DFT results

We ran PBEsol on LaLuAl<sub>2</sub>O<sub>6</sub> [Imm2] and found that its cell volume V (Z = 2) is 208.2 Å³.
When HfTi<sub>3</sub>CN<sub>2</sub> [P1] is calculated with PBEsol, the unit-cell volume is 160.2 Å³, the number of formula units Z is 2 and the volume per atom is 11.44 Å³.
When Ti<sub>2</sub>WCu [P4/mmm] is calculated with r²SCAN, the conventional cell volume is 60.72 Å³ and the number of formula units Z is 1.
We ran rVV10 on PdNb<sub>2</sub>S<sub>6</sub> [C2/m] and found that its unit cell volume is 359.3 Å³ and its number of formula units Z is 2.
When Ba2La2Bi2Sb [R-3m] is calculated with r²SCAN+rVV10, the unit-cell volume (hexagonal axes, Z = 3) is 919.4 Å³.
When hcp hafnium [P6<sub>3</sub>/mmc] is calculated with PBEsol, the conventional cell volume is 43.23 Å³ and the number of atoms in the cell is 2.
We ran PBEsol on AlB<sub>2</sub>N<sub>2</sub>P [Imm2] and found that its unit-cell volume is 108.4 Å³, its number of formula units Z is 2 and its volume per atom is 9.031 Å³.
When CdHfN<sub>2</sub> [I4<sub>1</sub>/amd] is calculated with WC, the conventional cell volume is 201.4 Å³ and the number of atoms in the cell is 16.